Calculated properties

With r²SCAN, we obtain for the (10-11) facet of LaMg2 (P6_3/mmc) (top layer half a layer of Mg, then 2 Mg) an electron work function of 3.36 eV.

Calculations on the (221) facet of lithium tetracyanoborate (LiBC4N4) (P-43m) with r²SCAN+rVV10 yield an E_surf of 0.35 J/m^2.

Calculations on F9Tl3VZn2 (P-3m1) with r²SCAN+U yield a valence-band separation Ev1 − Ev2 within the VBM spin channel of 0.00 eV and a splitting between the highest spin-up and highest spin-down valence states of 2.70 eV.

Calculations on a bromine monovacancy in beta-zirconium nitride bromide with r²SCAN+rVV10 with HSE06 band edges yield a (0/1+) donor level below the conduction band of 0.10 eV.

Calculations on Al2LaV (C2/m) with r²SCAN yield a formation energy from the elements of -0.32 eV per atom.

With r²SCAN+rVV10 with HSE06 band edges, we obtain for a ZnPS3/molybdenum diselenide van der Waals heterostructure (remark: this method failed a lab check: barrier for holes) a hole barrier from the bottom layer into the top layer of 1.15 eV.

Calculations on a neutral O vacancy in YMoO3 (Pnma) (O-rich) with r²SCAN+U yield a ΔEf of 5.72 eV.

With r²SCAN, we obtain for Ga3Na3O12Te2 (Ia-3d) a me* of 0.38 mₑ.